{"formula": "Ba2GaNbO6", "sg": "Fm-3m", "xc": "r2SCAN meta-GGA", "unit cell volume (Z = 4) [Å³]": 524.4, "volume per atom [Å³]": 13.11}
{"formula": "NbRhP", "sg": "Pnma", "xc": "DFT (PBE)", "conventional cell volume [Å³]": 172.3, "number of formula units Z": 4}
{"formula": "Eu3MgO9Ta2", "sg": "P-3m1, trigonal", "xc": "r2SCAN meta-GGA", "volume of the unit cell (Z = 1) [Å³]": 191.2}
{"formula": "AlO6Pb2Ta", "sg": "Fm-3m, cubic", "xc": "HSE06 hybrid DFT", "unit cell volume (Z = 4) [Å³]": 481.3, "volume per atom [Å³]": 12.03}
{"formula": "F12HfPb2Zr", "sg": "C222, orthorhombic", "xc": "HSE06 hybrid DFT", "cell volume V (32 atoms) [Å³]": 454.2, "volume per atom [Å³]": 14.19}
{"formula": "Ag2Al3Co2", "sg": "Cm, monoclinic", "xc": "DFT (PBE)", "volume of the unit cell [Å³]": 206.1, "number of atoms in the cell": 14}
{"formula": "Fe7N2Pt", "sg": "Fm-3m, cubic", "xc": "r2SCAN meta-GGA", "unit cell volume (Z = 4) [Å³]": 446.4}
{"formula": "AlCl2H19N2Si8", "sg": "P21, monoclinic", "xc": "r²SCAN+D3(BJ)", "unit cell volume (64 atoms) [Å³]": 927.9}
{"formula": "MnS2Sn", "sg": "C2/c, monoclinic", "xc": "r²SCAN+rVV10", "cell volume [Å³]": 361.4, "number of formula units Z": 4}
{"formula": "BiMn2O6", "sg": "P-31m, trigonal", "xc": "r²SCAN+U", "unit cell volume [Å³]": 200.3, "number of formula units Z": 2}
{"formula": "Mg2HfZr3In6", "sg": "I4mm", "xc": "DFT (PBEsol)", "conventional cell volume [Å³]": 514.7, "number of atoms in the cell": 24}
{"formula": "KIn2CP", "sg": "P4mm", "xc": "TPSS", "conventional cell volume (5 atoms) [Å³]": 130.0}
{"formula": "AuBaScSe3", "sg": "P21/m, monoclinic", "xc": "DFT (PBEsol)", "unit-cell volume [Å³]": 296.3, "number of formula units Z": 2, "volume per atom [Å³]": 24.70}
{"formula": "Al3As3Bi2Ga3Sb", "sg": "Cm, monoclinic", "xc": "DFT (PBE)", "unit cell volume [Å³]": 664.5, "number of formula units Z": 2, "volume per atom [Å³]": 27.69}
{"formula": "Nb3S4Se4W", "sg": "Cm, monoclinic", "xc": "PBE+D3(BJ)", "cell volume [Å³]": 471.5, "number of atoms in the cell": 24}
{"formula": "MgRhZn", "sg": "I4mm, tetragonal", "xc": "r2SCAN meta-GGA", "volume of the conventional unit cell [Å³]": 89.28, "number of formula units Z": 2}